| crystal | symmetry | case | method | result |
|---|---|---|---|---|
| Ca3YAl8 | R3m | - | DFT (r2SCAN) | real part ε_1 of the complex permittivity for 633 nm light -0.41; imaginary permittivity ε″ at 633 nm 20 |
| Ca2NiTe4O10Cl2 | P-1 | neutral Cl vacancy, 38-atom cell, from the pure elements | hybrid DFT (HSE06) | energy of formation 3.05 eV |
| Li5As4 | C2/m | - | DFT (PBEsol) | formation enthalpy -0.52 eV atom⁻¹ |
| CsCl-type PdCu | - | - | DFT (r2SCAN) | vibrational contribution to the free energy at 50 K 28 meV atom⁻¹; vibrational contribution to the free energy at 100 K 24 meV atom⁻¹; vibrational contribution to the free energy at 200 K 4 meV atom⁻¹; vibrational contribution to the free energy at 298 K -28 meV atom⁻¹; vibrational contribution to the free energy at 600 K -167 meV atom⁻¹; vibrational contribution to the free energy at 1000 K -412 meV atom⁻¹ |
| C10H12CuN2O8S2 | P21/c | - | r2SCAN+rVV10 | elastic stiffness constant C11 24.6 GPa; elastic stiffness constant C12 16.8 GPa; elastic stiffness constant C13 23.6 GPa; elastic stiffness constant C22 26.2 GPa; elastic stiffness constant C23 22.4 GPa; elastic stiffness constant C33 82.3 GPa |
| DyAgPb | P63mc | - | DFT (r2SCAN) | ε_2 at 0.5 eV excluding the intraband (Drude) term 4.3; ε_2 at 0.75 eV excluding the intraband (Drude) term 12; ε_2 at 1 eV excluding the intraband (Drude) term 25; ε_2 at 1.25 eV excluding the intraband (Drude) term 17; ε_2 at 1.5 eV excluding the intraband (Drude) term 17; ε_2 at 2 eV excluding the intraband (Drude) term 30 |
| AcNpN3 | R-3c | neutral vacant Ac site, μ_Ac at the Ac-rich limit | DFT (r2SCAN) | formation energy of the unrelaxed defect 10.40 eV; change in net magnetic moment 1 μB |
| Cs2LiAlCl6 | Fm-3m | at 1 GPa | HSE12s | calculated VBM–CBM gap 5.63 eV |